Q: What does DFT-r2SCAN give for Rb₄P₂S₆·6H₂O in P2₁/c, no. 14?
A: The modulus of rigidity is 9.1 GPa, the modulus of elasticity in tension is 23.1 GPa, the transverse contraction ratio is 0.28, the density is 2.41 g/cc, the bulk modulus B is 17.1 GPa and the universal anisotropy is 0.13.

Q: What does HSEsol+SOC give for BaHOBr(010) surface in Pnma, no. 62 (4.3 Å thick film)?
A: The surface ionization potential (IP) is 7.19 eV.

Task: estimate the r²SCAN+D3(BJ)-ATM result for a neutral Pt-on-Zr antisite in Zr3Ti2Pt3 in P63/mcm (32-atom cell).
Answer: DOS near EF (about ±0.4 eV) 0.900 states/eV per atom

Task: estimate the PBEsol+SOC result for Ca₂Fe₃CoSi₄ in C222, no. 21.
Answer: DOS near EF (about ±0.4 eV) 0.834 states/eV per atom, maximum local spin moment 1.448 μ_B and highest atom-resolved orbital moment mL in absolute value 0.044 μ_B

Q: What does DFT-HSE06 give for Cd₄SiAs₄ in P4̄2₁c, no. 114?
A: The calculated minimum direct band gap is 0.45 eV.

Q: What does DFT-r2SCAN give for NbBO₄ in I4₁/amd, no. 141?
A: The ratio of bulk to shear moduli (K/G) is 1.77, the longitudinal elastic wave velocity (vl) is 9.68 km/s, the S-wave velocity VS is 5.49 km/s, the average sound speed v_avg is 6.11 km/s, the Debye temp. is 878 K and the κL,min is 2.7 W/(m·K).

Q: What does r²SCAN shifted to the HSE06 gap give for Rb2ScF5 in C2/m?
A: The n∞ is 1.46, the optical dielectric constant is 2.12, the index of refraction at 589 nm is 1.46, the static electronic birefringence is 0.016, the optical birefringence at 589 nm is 0.016 and the Abbe value is 95.

Q: What does DFT-HSE06 give for hafnium at the silicon position complexed with interstitial oxygen in β-Si₃N₄ in P6₃/m, no. 176 (remark: some electrons of Hf_Si(-2) may be the host's own; the host may rearrange around O_i(-2))?
A: The pair binding energy (EF at the CBM, positive means attraction) is -0.48 eV.

Task: estimate the DFT-PBEsol result for Ba3Al4O9 in R-3m.
Answer: lowest zone-center optical phonon frequency (negative if imaginary) 65.30 cm⁻¹, ε∞ (isotropic average) 4.181, orientationally averaged refractive index in the long-wavelength limit 2.045 and signed birefringence (nε − nω) 0.029

Q: What does r²SCAN+rVV10 give for AgBiSn₂Se₄ in P2/m, no. 10?
A: The ħω_p is 1.38 eV, the RMS Fermi velocity is 4.72 ×10⁵ m/s, the ρ0λ product is 135 ×10⁻¹⁶ Ω m², the smallest principal plasma frequency is 1.11 eV, the Drude plasma energy (maximum over directions) is 1.61 eV and the ρλ product along the best axis is 109 ×10⁻¹⁶ Ω m².

Task: estimate the DFT (LDA) result for Ir₂SnGe in Pmma, no. 51 ((1+1) SL).
Answer: calculated band gap 0.00 eV

Task: estimate the DFT-HSE06 result for Lu₂Co(SO₄)₂(TeO₃)₂ in P1̄, no. 2.
Answer: optical dielectric constant 3.07, refractive index n 1.75, refractive index anisotropy (Δn) 0.115, optical reflectivity at photon energies below Eg 0.075 and electronic part of the polarisability (αel) 29.0 Å³ per formula unit

Q: What does DFT-r2SCAN give for LaCu₂Ge₂ in P4/nmm, no. 129?
A: The zz component of the La electric-field-gradient tensor in its principal axis system is 4.14 ×10²¹ V/m², the EFG asymmetry (La) is 0.00, the size of the La NMR quadrupolar coupling CQ is 20.6 MHz and the highest La NQR frequency is 4.42 MHz.

Q: What does DFT-r2SCAN give for RbTa(PO4)2 in P-3?
A: The weighted surface energy of the Wulff shape is 0.39 J m⁻², the surface area fraction of the dominant form on the equilibrium crystal shape is 52 %, the degree of flatness of the equilibrium particle shape is 2.21, the elongation of the equilibrium morphology is 1, the Wulff crystal sphericity is 0.76 and the energy of formation of a 5 nm nanocrystal is -2.615 eV per atom.

Q: What does DFT-r2SCAN give for Pd₅AgAl₆ in P2/m, no. 10?
A: The ΔEf is -0.75 eV per atom.

Task: estimate the DFT-r2SCAN result for LaRh₂Zn₂ in I4/mmm, no. 139.
Answer: ħω_p 4.09 eV, RMS Fermi velocity 5.73 ×10⁵ m/s, ρ0λ product 17.7 ×10⁻¹⁶ Ω m², smallest principal plasma frequency 3.64 eV, Drude plasma energy (maximum over directions) 4.87 eV and ρλ product along the best axis 13.2 ×10⁻¹⁶ Ω m²

Task: estimate the DFT-HSE06 result for K₃PrBi₂Se₆ in C2/m, no. 12 (remark: 4f levels left out).
Answer: calculated minimum direct band gap 2.70 eV

Task: estimate the r²SCAN+rVV10 result for TiMo₂Te₆ in C2/m, no. 12.
Answer: density of states at the Fermi energy 0.35 per eV per atom

Task: estimate the r²SCAN+U+rVV10 result for CeVI₆ in P3̄1m, no. 162.
Answer: CBM effective mass 7.30 m_e

Q: What does r²SCAN+rVV10 shifted to the HSE06 gap give for CsSrAsSe₄ in P2₁/m, no. 11?
A: The n(589 nm) at 43° from c is 2.32, the principal refractive index at 589 nm (24° from a) is 2.49 and the RI at 589 nm (along b) is 2.68.

Q: What does r²SCAN+rVV10 give for C16H12I2N4 in P21/c?
A: The electron mass parallel to the c-axis is 10 m_e and the electron effective mass along [010] is 13 m_e.

Q: What does DFT-r2SCAN give for InGaAl₄P₂As₄ in Cm, no. 8 ((100) biaxial strain, ε = +1%)?
A: The distance from indium to the furthest atom in its first coordination sphere is 2.627 Å and the (100) out-of-plane strain is -0.491 %.

Q: What does r²SCAN+rVV10 give for InGa₃Sb₄ in P4̄3m, no. 215?
A: The In 5s orbital occupancy per atom is 1.1, the occupied In 5s band center relative to the valence band maximum is -6.11 eV, the In 5p orbital occupancy per atom is 1.9, the Ga 4s orbital occupancy per atom is 1.2, the occupied Ga 4s band center relative to the valence band maximum is -6.98 eV and the Ga 4p orbital occupancy per atom is 2.0.

Task: estimate the r²SCAN+rVV10 result for a film of Cu(001) on molybdenum disilicide-structured MoSi₂(101).
Answer: separation work 3.29 J m⁻², effective work of adhesion min(W_sep, 2γ_metal) 3.29 J m⁻², Young's contact angle 51 deg and interfacial spacing d 1.73 Å

Q: What does r²SCAN+rVV10 give for Fm-3m VN(100) on P4/mmm BaNb7O9(001), fit 2?
A: The ideal work of separation (W_sep) is 1.02 J m⁻², the shortest interatomic distance across the interface is 2.48 Å and the work function difference (VN minus BaNb₇O₉) is 0.751 eV.

Task: estimate the DFT-r2SCAN result for Au2SnSb in P4/mmm (-1.6% uniaxial strain along [110]).
Answer: unit-cell edge length a 3.999 Å, cell parameter along the c axis 5.725 Å, density 11.51 g/cc, average nearest-neighbor distance ⟨dNN⟩ 2.802 Å, minimum first-shell distance around Sn 2.802 Å and distance from tin to the furthest atom in its first coordination sphere 2.862 Å

Task: estimate the HSE06 + spin-orbit coupling result for electrons in AgBi2Se3Cl in P21/m.
Answer: S at carrier concentration 1e+18 cm⁻³ and T = 600 K -531 μV/K, S at carrier concentration 1e+19 cm⁻³ and T = 600 K -340 μV/K, S at carrier concentration 1e+20 cm⁻³ and T = 600 K -182 μV/K and S at carrier concentration 1e+21 cm⁻³ and T = 600 K -54 μV/K

Q: What does r²SCAN+rVV10 give for a Zr₅Te₄(110)/CaI₂(0001) stack (remark: this method failed a lab check: work of separation)?
A: The ideal work of separation (W_sep) is 0.22 J m⁻².

Q: What does rVV10 give for L12 TiPd₃ ((001) biaxial strain, ε = -2%)?
A: The DOS near EF (about ±0.2 eV) is 0.655 states/eV per atom, the average Fermi velocity is 1.933 10⁵ m/s, the strain energy is 11.06 meV atom⁻¹ and the average in-plane stress (tensile positive) is -5.645 GPa.

Task: estimate the r²SCAN, against HSE06's band edges result for Mo on Ge's site in Ba5Ge2N6 in C2/c.
Answer: deepest defect transition level, from the nearer of the VBM and CBM 0.37 eV

Task: estimate the r²SCAN+D3(BJ) result for CaZn₂WO₆ in R3, no. 146.
Answer: ΔEf -2.28 eV per atom

Q: What does r²SCAN with HSE06 band edges give for a sulfur-site vacancy in LaAgOS in P4/nmm, no. 129 (in the growth environment that most promotes this defect) (remark: further charges may be stable; The perfect crystal gains by a distortion that a defect or a carrier set off in another calculation, so it is probably unstable at 0 K, and these numbers are for the undistorted form)?
A: The ΔHf (EF = E_VBM + Eg/2) is 1.71 eV.